Simulation summary

r2SCAN meta-GGA run on trigonal Zn3Pt2Sc4 [No. 164] finished: calculated band gap = 0.00 eV